DFT results

LiMgTiF6 (space group P312, No. 149) was studied in HSE06 (remark: with a line 68% as strong at 408 cm⁻¹), where its wavenumber of the most intense Raman band calculated with HSE06 equals 541 1/cm.
Within HSE06, Zr6CCl12 (space group R-3, No. 148) (remark: with a line 66% as strong at 228 cm⁻¹) is found to have a wavenumber of the most intense Raman band calculated with HSE06 of 211 1/cm.